First-principles data

Crystal	Space group	Case	Functional	Remark	E_f [eV per atom]	experiment
Hf3Zr3Ru4Ir2	P4/mmm	periodic 1/1 multilayer	HSE06	-	-0.94	-
β1-PdZn	-	-	r²SCAN	-	-0.59	-
CaSnTe2	P4/mmm	-	LDA	-	-1.04	-
boron nitride	P-6m2	-	HSEsol	-	-1.40	BN (phase not stated): formation enthalpy -254.4 kJ/mol, or -1.318 eV/atom (298 K)
SrCdO2	Pnma	-	SevenNet-0 (machine-learned potential)	-	-1.92	-
Er3TlS	Pnma	-	r²SCAN	-	-1.14	-
Sb4As2SeS2	P1	P1 order	r²SCAN	doubtful: it includes the strain energy of another functional's geometry	-0.08	-
Sc2Ni3B6	Cmmm	-	r²SCAN	-	-0.62	-
Rb4BaMn3F12	Im-3m	-	r2SCAN+U	-	-3.13	-
Magnéli phase V5O9	-	-	r2SCAN+U	-	-2.50	formation enthalpy -3380.4 kJ/mol (298 K)
Cu2Cd3P10	R3m	-	r²SCAN	-	-0.19	-
Ti2V2Ru	I4/mmm	-	r²SCAN	-	-0.36	-